AgGaTe2 (P-4m2) / r2SCAN / volume of the conventional unit cell: 122.9 Å³ / number of atoms in the cell: 4 / volume per atom: 30.72 Å³
W2NCl9 (P21/c) / r2SCAN+rVV10 / volume of the conventional unit cell: 1183 Å³ / number of atoms in the cell: 48
LaIrZn (P-6m2) / r2SCAN / volume of the conventional unit cell: 65.94 Å³ / number of formula units Z: 1
CaPb2Te3 (C2/c) / PBEsol / volume of the conventional unit cell (24 atoms): 790.0 Å³ / volume per atom: 32.92 Å³
B19 TiPt (Pmma) / LDA / volume of the conventional unit cell: 59.00 Å³ / number of formula units Z: 2
HfSnS4 (P-3m1) / PBE+D3(BJ) / volume of the conventional unit cell: 132.2 Å³ / number of atoms in the cell: 6 / volume per atom: 22.03 Å³
K2NO8I (I-4m2) / MACE-MPA-0 (machine-learned potential) / volume of the conventional unit cell: 471.5 Å³ / number of formula units Z: 2
TaMoN2 (P-6) / PET-OMat-S (machine-learned potential) / volume of the conventional unit cell (12 atoms): 134.0 Å³
Ac3CuAl2O9 (P-3m1) / r2SCAN / volume of the conventional unit cell (Z = 1): 176.0 Å³
Tl2MnCr2Te6 (C2/m) / r2SCAN+rVV10 / volume of the conventional unit cell (22 atoms): 647.9 Å³ / volume per atom: 29.45 Å³
KF (P63/mmc) / r2SCAN / volume of the conventional unit cell (8 atoms): 150.1 Å³
ordered In0.5Ga0.5As0.5P0.5 (R3m) / HISS / volume of the conventional unit cell (hexagonal axes): 578.8 Å³ / number of atoms in the cell: 24
Li2MgHgAs2 (P-4m2) / PET-OMAD-S (machine-learned potential) / volume of the conventional unit cell: 119.6 Å³ / number of formula units Z: 1
CsTiTa2S6 (P-62m) / r2SCAN / volume of the conventional unit cell (10 atoms): 263.4 Å³ / volume per atom: 26.34 Å³
NaLuO2 (P63/mmc) / rev-vdW-DF2 / volume of the conventional unit cell: 106.5 Å³ / number of atoms in the cell: 8 / volume per atom: 13.31 Å³
SrHfO3 (Cmcm) / MACE-MPA-0 (machine-learned potential) / volume of the conventional unit cell (Z = 4): 274.7 Å³ / volume per atom: 13.74 Å³
NaBaP (P-62m) / PBE / volume of the conventional unit cell (Z = 3): 260.7 Å³ / volume per atom: 28.97 Å³
Nb6C5S (P-31m) / r2SCAN / volume of the conventional unit cell (Z = 1): 143.6 Å³ / volume per atom: 11.97 Å³
Ni2O3 (Cmcm) / SevenNet-0 (machine-learned potential) / volume of the conventional unit cell: 178.3 Å³ / number of atoms in the cell: 20 / volume per atom: 8.916 Å³
CsScSe2 (R3m) / r2SCAN / volume of the conventional unit cell (hexagonal axes, Z = 3): 352.1 Å³
KMnSb (P4/nmm) / r2SCAN+rVV10 / volume of the conventional unit cell (Z = 2): 174.3 Å³
ordered Sc0.25Al0.75N (Cm) / PBE / volume of the conventional unit cell: 369.9 Å³ / number of atoms in the cell: 32
LiCd2InTe4 (I-42m) / r2SCAN+rVV10 / volume of the conventional unit cell: 537.3 Å³ / number of formula units Z: 2
Ag2Zn5Al (Pbam) / SevenNet-l3i5 (machine-learned potential) / volume of the conventional unit cell (Z = 2): 255.4 Å³
chalcopyrite-type LiPN2 / HSE06+D3 / volume of the conventional unit cell: 142.9 Å³ / number of atoms in the cell: 16
CsRbPuO3 (C2/c) / r2SCAN+U / volume of the conventional unit cell (Z = 4): 585.6 Å³
sulvanite Cu3NbSe4 (P-43m) / r2SCAN / volume of the conventional unit cell (8 atoms): 181.6 Å³
PdNiSi2 (Pmc21) / PET-OMat-S (machine-learned potential) / volume of the conventional unit cell: 108.3 Å³ / number of formula units Z: 2
Sr2Ag2SeTeF2 (P4mm) / HSE06 / volume of the conventional unit cell (Z = 1): 173.0 Å³
B2 ZnY / LDA / volume of the conventional unit cell: 41.90 Å³ / number of formula units Z: 1 / volume per atom: 20.95 Å³
B2 RuTi / RPBE / volume of the conventional unit cell: 29.97 Å³ / number of atoms in the cell: 2
Zr(HPO3)2 (P-3) / r2SCAN+rVV10 / volume of the conventional unit cell: 135.3 Å³ / number of formula units Z: 1 / volume per atom: 12.30 Å³